Task: estimate the r2SCAN result for tetragonal Ba2Au4Zn3In (space group P-4m2, tetragonal).
Answer: distance to the convex hull 21 meV atom⁻¹, E_coh 3.02 eV atom⁻¹, DOS(E_F) 0.45 per eV per atom, band value of the electronic specific heat coefficient 10.5 mJ/(mol K²), volumetric mass density 9.67 g cm⁻³ and SOC-corrected formation energy -0.570 eV atom⁻¹

Q: What does r2SCAN give for amorphous Co73Hf20Zr7 alloy (remark: a learned potential made the glass)?
A: The phonon entropy at room temperature is 4.05 k_B per atom and the zero-point energy is 31.4 meV atom⁻¹.

Task: estimate the PBEsol+DMFT result for tetragonal ScIrCoB2 (space group I-4m2, tetragonal).
Answer: γ 5.305 mJ/(mol K²)

Task: estimate the r2SCAN result for rhombohedral Mg6Zn7 (space group R-3m, rhombohedral).
Answer: distance to the convex hull 17 meV atom⁻¹, E_coh 1.70 eV atom⁻¹, DOS(E_F) 0.29 per eV per atom, band value of the electronic specific heat coefficient 8.8 mJ/(mol K²) and volumetric mass density 4.49 g cm⁻³